{"formula": "trigonal BiHBrI", "sg": "#156", "xc": "r2SCAN+D3(BJ)", "volume of the unit cell [Å³]": 413.9, "number of formula units Z": 4, "volume per atom [Å³]": 25.87}
{"formula": "orthorhombic titanium molybdenum nitride (Ti3MoN2)", "sg": "#44", "xc": "PET-OMat-S (machine-learned potential)", "volume of the unit cell (Z = 2) [Å³]": 150.0}
{"formula": "Sr2CaBN3", "sg": "P4/mmm", "xc": "DFT-PBEsol", "volume of the unit cell (Z = 1) [Å³]": 113.4}
{"formula": "Ge2BiGaS5", "sg": "P3m1", "xc": "r2SCAN+rVV10", "volume of the unit cell (Z = 1) [Å³]": 189.2}
{"formula": "orthorhombic Ga3PAs2", "sg": "#36", "xc": "DFT-HSE06", "volume of the unit cell [Å³]": 529.3, "number of atoms in the cell": 24}
{"formula": "Fe4Ni3", "sg": "P-1", "xc": "DFT-r2SCAN", "volume of the unit cell (Z = 2) [Å³]": 157.6, "volume per atom [Å³]": 11.26}
{"formula": "tetragonal francium nickel hydride (Fr2NiH4)", "sg": "#139", "xc": "r2SCAN+rVV10", "volume of the unit cell (Z = 2) [Å³]": 327.6}
{"formula": "Sm2CoMnO6", "sg": "P21/c", "xc": "r2SCAN+U", "volume of the unit cell [Å³]": 227.4, "number of atoms in the cell": 20}
{"formula": "monoclinic tantalum tin sulfide (TaSnS4)", "sg": "#12", "xc": "rev-vdW-DF2", "volume of the unit cell [Å³]": 531.3, "number of atoms in the cell": 24, "volume per atom [Å³]": 22.14}
{"formula": "hexagonal yttrium titanium oxide (YTiO3)", "sg": "#194", "xc": "DFT-PBE", "volume of the unit cell [Å³]": 129.2, "number of formula units Z": 2}
{"formula": "hexagonal zirconium(IV) carbide (ZrC)", "sg": "#191", "xc": "DFT-PBEsol", "volume of the unit cell [Å³]": 79.56, "number of formula units Z": 3}
{"formula": "tetragonal lanthanum manganese carbide (LaMnC)", "sg": "#134", "xc": "DFT-r2SCAN", "volume of the unit cell [Å³]": 230.6, "number of formula units Z": 4, "volume per atom [Å³]": 19.22}
{"formula": "Aurivillius-phase BBN", "xc": "rev-vdW-DF2", "volume of the unit cell [Å³]": 384.7, "number of formula units Z": 2}
{"formula": "AcOCl", "sg": "P4/nmm", "xc": "DFT-HSE06", "volume of the unit cell (6 atoms) [Å³]": 128.6, "volume per atom [Å³]": 21.44}
{"formula": "tetragonal La3O4At", "sg": "#123", "xc": "DFT-HSE06", "volume of the unit cell (8 atoms) [Å³]": 171.4, "volume per atom [Å³]": 21.43}
{"formula": "paraelectric LiNbO3", "sg": "R-3c", "xc": "SevenNet-0+D3(BJ) (machine-learned potential)", "volume of the unit cell (hexagonal axes) [Å³]": 326.2, "number of atoms in the cell": 30, "volume per atom [Å³]": 10.87}